DFT results

r2SCAN+rVV10 predicts that Mo(100) [Im-3m] deposited on B(01-12) [R-3m] has a minimum distance across the interface d<sub>min</sub> of 2.06 Å and an interface dipole potential of -0.73 eV.
r2SCAN+rVV10 predicts that P3221 SiO2(10-10) on R-3 ZnSnF6(01-12) has a minimum distance across the interface d<sub>min</sub> of 1.61 Å.
r2SCAN+rVV10 predicts that Nb<sub>6</sub>C<sub>5</sub>(021) [C2/m] deposited on RbF(100) [Fm-3m] has a minimum distance across the interface d<sub>min</sub> of 2.10 Å and an interface dipole potential of 2.60 eV.
r2SCAN+rVV10 predicts that ThIr<sub>5</sub>(10-10) [P6/mmm] deposited on GaAs(110) [F-43m] has a minimum distance across the interface d<sub>min</sub> of 2.40 Å and an interface dipole potential of -1.14 eV.